When a-Hf<sub>0.64</sub>Zr<sub>0.24</sub>Mg<sub>0.12</sub>O<sub>1.88</sub> is calculated with r²SCAN+rVV10 (remark: a learned potential made the glass), the vibrational entropy at 300 K is 2.36 k_B per atom and the vibrational zero-point energy is 68.0 meV/atom. When amorphous hafnium lanthanum oxynitride (Hf<sub>0.78</sub>La<sub>0.22</sub>O<sub>0.868</sub>N<sub>0.682</sub>) is calculated with r²SCAN+rVV10 (remark: a learned potential made the glass), the vibrational entropy at 300 K is 2.69 k_B per atom and the vibrational zero-point energy is 63.2 meV/atom. When a-Te<sub>0.62</sub>Ga<sub>0.26</sub>Ge<sub>0.12</sub> is calculated with r²SCAN+rVV10 (remark: a learned potential made the glass), the vibrational entropy at 300 K is 5.38 k_B per atom and the vibrational zero-point energy is 21.9 meV/atom. We ran r²SCAN+rVV10 on amorphous Si15As6Se79 (remark: a learned potential made the glass) and found that its vibrational entropy at 300 K is 4.81 k_B per atom and its vibrational zero-point energy is 31.5 meV/atom. We ran r²SCAN+rVV10 on a-Sc<sub>0.49</sub>Zr<sub>0.3</sub>Hf<sub>0.21</sub>O<sub>1.75</sub> (remark: a learned potential made the glass) and found that its vibrational entropy at 300 K is 2.26 k_B per atom and its vibrational zero-point energy is 67.9 meV/atom. When Ni<sub>0.575</sub>Nb<sub>0.425</sub> metallic glass is calculated with r2SCAN (remark: a learned potential made the glass), the vibrational entropy at 300 K is 3.88 k_B per atom and the vibrational zero-point energy is 32.7 meV/atom. We ran r²SCAN+rVV10 on amorphous silicon calcium oxynitride (Si<sub>0.95</sub>Ca<sub>0.05</sub>O<sub>0.743</sub>N<sub>0.805</sub>) (remark: a learned potential made the glass) and found that its vibrational entropy at 300 K is 1.40 k_B per atom and its vibrational zero-point energy is 107 meV/atom. We ran r²SCAN+rVV10 on a-SiO<sub>2</sub>-Na<sub>2</sub>O (molar ratio 50:50) (remark: a learned potential made the glass; the cells have voids) and found that its vibrational entropy at 300 K is 2.48 k_B per atom and its vibrational zero-point energy is 74.5 meV/atom. We ran r²SCAN+rVV10 on a-Si<sub>0.61</sub>B<sub>0.39</sub>O<sub>1.8</sub> (remark: a learned potential made the glass) and found that its vibrational entropy at 300 K is 1.68 k_B per atom and its vibrational zero-point energy is 114 meV/atom. When a-Te<sub>0.58</sub>Se<sub>0.37</sub>As<sub>0.05</sub> is calculated with r²SCAN+rVV10 (remark: a learned potential made the glass), the vibrational entropy at 300 K is 5.88 k_B per atom and the vibrational zero-point energy is 19.1 meV/atom. When iron-tantalum metallic glass (90 at.% Fe and 10 at.% Ta) is calculated with r2SCAN (remark: a learned potential made the glass), the vibrational entropy at 300 K is 3.69 k_B per atom and the vibrational zero-point energy is 35.3 meV/atom. When cobalt-iron-boron metallic glass (60 at.% Co, 20 at.% Fe and 20 at.% B) is calculated with r2SCAN (remark: a learned potential made the glass), the vibrational entropy at 300 K is 3.01 k_B per atom and the vibrational zero-point energy is 48.2 meV/atom. When a-Si<sub>0.47</sub>Al<sub>0.29</sub>Li<sub>0.17</sub>Ba<sub>0.07</sub>O<sub>1.53</sub> is calculated with r²SCAN+rVV10 (remark: a learned potential made the glass), the vibrational entropy at 300 K is 1.85 k_B per atom and the vibrational zero-point energy is 93.4 meV/atom. We ran r2SCAN on amorphous Ni54N27Zr19 (remark: a learned potential made the glass; the alloy has partly unmixed) and found that its vibrational entropy at 300 K is 3.13 k_B per atom and its vibrational zero-point energy is 49.6 meV/atom. When a-Ga<sub>0.87</sub>Sn<sub>0.13</sub>O<sub>x</sub> is calculated with r²SCAN+rVV10 (remark: a learned potential made the glass), the vibrational entropy at 300 K is 2.27 k_B per atom and the vibrational zero-point energy is 71.3 meV/atom. We ran r²SCAN+rVV10 on amorphous C70H30 at 2.675 g/cm³ (remark: a learned potential made the glass; the glass is under strong stress) and found that its vibrational entropy at 300 K is 0.392 k_B per atom and its vibrational zero-point energy is 225 meV/atom.